{"compound": "Y2Si(PO4)2(P2O7)", "space_group": "P21212", "method": "r2SCAN meta-GGA", "static dielectric constant": 6}
{"compound": "Ni2FeSe4", "space_group": "C2/m, No. 12", "method": "r2SCAN meta-GGA", "nearest neighbours (Ni–Se) [Å]": 2.42, "nearest neighbours (Fe–Se) [Å]": 2.50}
{"compound": "copper disulfide", "space_group": "Pnnm, No. 58", "method": "r2SCAN meta-GGA", "vibrational free energy (50 K) [meV/atom]": 38, "vibrational free energy (100 K) [meV/atom]": 35, "vibrational free energy (200 K) [meV/atom]": 18, "vibrational free energy (298 K) [meV/atom]": -8, "vibrational free energy (600 K) [meV/atom]": -131, "vibrational free energy (1000 K) [meV/atom]": -353}
{"compound": "HfZrS6", "space_group": "Pm", "method": "r2SCAN and r2SCAN+rVV10", "remark": "signs depend on the cell's orientation", "electrons' part of the Pockels coefficient (r33) [pm/V]": 1.21, "electrons' part of the Pockels coefficient (r42) [pm/V]": -0.05, "electrons' part of the Pockels coefficient (r13) [pm/V]": -0.05, "electrons' part of the Pockels coefficient (r31) [pm/V]": -0.09, "electrons' part of the Pockels coefficient (r53) [pm/V]": -0.07, "electrons' part of the Pockels coefficient (r11) [pm/V]": 0.03}
{"compound": "WRh2Pt", "space_group": "I4/mmm, No. 139", "method": "r2SCAN meta-GGA", "formation energy [eV per atom]": -0.2}
{"compound": "chalcopyrite CdSnP2", "space_group": "I-42d", "method": "r2SCAN+rVV10", "density [g/cm³]": 4.83, "energy above competing phases [meV/atom]": -31, "cohesive energy [eV/atom]": 3.13, "experimental value": "density = 4.86 g/cm³ (chalcopyrite, from lattice constants)"}
{"compound": "TiMn3Pd12", "space_group": "P4/mmm, No. 123", "method": "r2SCAN meta-GGA", "nearest neighbours (Pd–Pd) [Å]": 2.73, "nearest neighbours (Ti–Pd) [Å]": 2.73, "nearest neighbours (Mn–Pd) [Å]": 2.75}
{"compound": "Y4Ag3Ga", "space_group": "R-3m, No. 166", "method": "DFT-LDA", "density of states within about 0.4 eV of the Fermi level [states/eV per atom]": 0.875}
{"compound": "BaMg2Sb2", "space_group": "Pnma", "method": "r2SCAN+rVV10", "mean Bader charge (Ba) [e]": 1.36, "mean Bader charge (Mg) [e]": 1.54, "mean Bader charge (Sb) [e]": -2.22}
{"compound": "ZnGeAsP", "space_group": "Cc", "method": "r2SCAN meta-GGA", "calculated least direct gap slope with log volume [eV]": -7.03, "hydrostatic bulk modulus [GPa]": 76.8}
{"compound": "P-6m2 WC(10-10) on C2/c V2Se9(110)", "method": "r2SCAN+rVV10", "remark": "this method failed a lab check: work of separation", "work of separation [J/m²]": 1.31}
{"compound": "Ba2TaNO3", "space_group": "Cmcm, No. 63", "method": "DFT (PBEsol)", "calculated band gap [eV]": 1.0}
{"compound": "LaPt2SnSb", "space_group": "P4/nmm, No. 129", "method": "r2SCAN meta-GGA", "unscreened plasma energy of free electrons [eV]": 4.67, "least unscreened plasma energy over polarisations [eV]": 4.30, "lowest plasmon [eV]": 13.03, "sunlight absorbed by an opaque piece [%]": 47, "daylight through a 10 nm film [%]": 29, "width of hyperbolic range [eV]": 0.00}
{"compound": "Ag5BiO5", "space_group": "C2/m, No. 12", "system": "+1.6% biaxial strain in the (001) plane", "method": "DFT (PBEsol)", "density of states within about 0.4 eV of the Fermi level [states/eV per atom]": 0.359, "energy relative to the unstrained cell [meV/atom]": 2.144, "mean in-plane stress, positive in tension [GPa]": 1.585}
{"compound": "Pr(HF)(BF4)2F", "space_group": "P21/m", "system": "(100) surface, ending in F (out of F3B) over F, B (out of FB), 2 F, F (out of FB), F2B (out of F3B) and Pr, from the bulk band edges", "method": "HSE06 hybrid DFT", "remark": "4f levels left out", "surface electron affinity [eV]": 2.5}
{"compound": "monoclinic Sr2ScSbO6", "system": "(010) surface plane, 8.5 Å film", "method": "r2SCAN+rVV10", "surface ionization energy [eV]": 6.3}